First-principles data

At the DFT-r2SCAN level, Lu2MoO6 (space group C2/c) shows a work of adhesion at the interface with Ag(001) calculated with the r2SCAN functional of 0.19 J/m2.